1. fcc cobalt metal: LDA volume of the conventional unit cell 40.09 Å³, number of atoms in the cell 4
2. trigonal LiNa<sub>2</sub>F<sub>6</sub> (P321): r2SCAN unit cell volume 99.46 Å³, number of formula units Z 1